First-principles data

## orthorhombic Y2W3O12 (Pbcn, No. 60)
HSE06 hybrid DFT results
unit-cell volume: 1442 Å³
number of formula units Z: 4
volume per atom: 21.20 Å³

## A15 Mo3Sn (Pm-3n, No. 223)
r2SCAN meta-GGA results
volume of the unit cell: 132.6 Å³
number of formula units Z: 2

## SrMg2H6 (P4/mmm)
r2SCAN meta-GGA results
unit cell volume: 114.1 Å³
number of atoms in the cell: 9
volume per atom: 12.68 Å³

## YFe2In (Pmma, No. 51)
r2SCAN meta-GGA results
unit cell volume (Z = 2): 150.6 Å³
volume per atom: 18.83 Å³

## MnZnAl4Te8 (C2, No. 5)
MACE-MPA-0 (machine-learned potential) results
conventional cell volume: 896.3 Å³
number of formula units Z: 2

## ZrNbGaC (P-6m2, No. 187)
PET-MAD-S 1.6 (machine-learned potential) results
unit cell volume: 125.2 Å³
number of atoms in the cell: 8

## Cs2K2HfSe4 (C222, No. 21)
DFT (PBEsol) results
volume of the conventional unit cell: 859.4 Å³
number of atoms in the cell: 18

## Ba6MgPbO2 (Fm-3m)
SevenNet-0 (machine-learned potential) results
volume of the conventional unit cell: 1405 Å³
number of formula units Z: 4
volume per atom: 35.13 Å³